Computed values

Calculations on hafnium indium nitride (Hf$_2$In$_2$N) (space group R-3m, no. 166) with DFT-PBEsol yield a unit cell volume (hexagonal axes) of 273.7 Å³ and a number of formula units Z of 3. Calculations on the Zr-Cu-Au-In compound Zr$_2$CuAuIn (space group Cmmm, no. 65) with AM05 yield a cell volume of 376.7 Å³ and a number of formula units Z of 4. With DFT-PBEsol, we obtain for the Hf-Ir-Cu compound HfIr$_2$Cu (space group P4/mmm, no. 123) a volume of the unit cell (4 atoms) of 58.46 Å³. Calculations on aluminum indium antimonide (AlIn$_5$Sb$_6$) (space group P31m, no. 157) with PET-OMAD-S+D3(BJ) (machine-learned potential) yield a cell volume of 388.3 Å³ and a number of formula units Z of 1. Calculations on magnesium mercury zinc telluride (MgHg$_3$ZnTe$_5$) (space group Imm2, no. 44) with DFT-PBEsol yield a unit cell volume of 658.9 Å³ and a number of formula units Z of 2. With BLYP, we obtain for Rb$_2$BrI (space group P4/mmm, no. 123) a unit cell volume of 201.8 Å³ and a number of formula units Z of 1. Calculations on uranium trisilicide (space group Pm-3m, no. 221) with DFT (r2SCAN) yield a cell volume of 64.34 Å³, a number of atoms in the cell of 4 and a volume per atom of 16.09 Å³. Calculations on hafnium niobium cobalt silicide (HfNbCoSi$_2$) (space group I-4m2, no. 119) with MACE-MPA-0 (machine-learned potential) yield a volume of the unit cell of 155.7 Å³ and a number of formula units Z of 2. Calculations on the Fe-Ga compound Fe$_7$Ga$_3$ (space group C2/m, no. 12) with DFT (r2SCAN) yield a unit-cell volume of 247.4 Å³ and a number of formula units Z of 2. Calculations on ordered Sn$_{0.6}$Ge$_{0.4}$ (space group R3m, no. 160) with PET-OMAD-S (machine-learned potential) yield a conventional cell volume (hexagonal axes, 30 atoms) of 893.0 Å³. With HSE06+D3(BJ), we obtain for MoSSe (space group Cm, no. 8) a unit cell volume (Z = 4) of 212.7 Å³ and a volume per atom of 17.72 Å³. With DFT-PBE, we obtain for delafossite YCuO2 (space group R-3m) a conventional cell volume (hexagonal axes, Z = 3) of 187.4 Å³ and a volume per atom of 15.62 Å³. Calculations on the Hg-In compound HgIn (space group R-3m, no. 166) with MS2 yield a volume of the unit cell (hexagonal axes, Z = 3) of 144.8 Å³ and a volume per atom of 24.14 Å³. With DFT (r2SCAN), we obtain for the Zr-Zn-Ga compound Zr$_6$ZnGa$_3$ (space group Amm2, no. 38) a volume of the conventional unit cell of 397.4 Å³, a number of formula units Z of 2 and a volume per atom of 19.87 Å³. With r²SCAN+rVV10, we obtain for thallium copper hafnium telluride (TlCuHfTe$_3$) (space group Cmcm, no. 63) a unit cell volume (24 atoms) of 665.3 Å³ and a volume per atom of 27.72 Å³. Calculations on Sb$_2$TeSe$_2$ (space group R-3m, no. 166) with r²SCAN+rVV10 yield a cell volume V (hexagonal axes, Z = 3) of 435.6 Å³. Calculations on Rb2Mg2(SO4)3 (space group P213) with DFT (r2SCAN) yield a volume of the conventional unit cell of 1004 Å³ and a number of atoms in the cell of 76. With r²SCAN+rVV10, we obtain for lithium nickel aluminum oxide (LiNi$_2$AlO$_6$) (space group C2/m, no. 12) a unit-cell volume (40 atoms) of 368.4 Å³. With DFT (LDA), we obtain for cobalt platinum nickel silicide (CoPt$_2$NiSi$_2$) (space group R3m, no. 160) a volume of the unit cell (hexagonal axes) of 238.5 Å³, a number of formula units Z of 3 and a volume per atom of 13.25 Å³. Calculations on the Mn-Au compound MnAu (space group Pm-3m, no. 221) with DFT-PBEsol (remark: not the ground state) yield a unit cell volume of 31.41 Å³ and a number of atoms in the cell of 2. With optB88-vdW, we obtain for WS2 (space group P63/mmc) a cell volume (6 atoms) of 110.8 Å³ and a volume per atom of 18.47 Å³. Calculations on gold indium molybdenum sulfide (AuInMoS$_4$) (space group P2$_1$, no. 4) with r²SCAN+rVV10 yield a cell volume of 630.8 Å³ and a number of formula units Z of 4. Calculations on ruthenium tungsten oxide (Ru$_2$WO$_6$) (space group I4$_1$/amd, no. 141) with DFT (r2SCAN) yield a unit cell volume of 517.3 Å³ and a number of atoms in the cell of 36. Calculations on calcium manganese chloride (CaMnCl4) (space group I41/a) with r²SCAN+U+rVV10 yield a unit cell volume of 573.8 Å³ and a number of formula units Z of 4.